First-principles data

| formula | symmetry | method | result |
|---|---|---|---|
| trigonal AsTe2Y3 | P-3m1 | HISS+SOC | unit cell volume (6 atoms) 164.4 Å³ |
| monoclinic Se2Te2Y3 | C2/m | r2SCAN+rVV10 | unit cell volume 409.5 Å³; number of atoms in the cell 14; volume per atom 29.25 Å³ |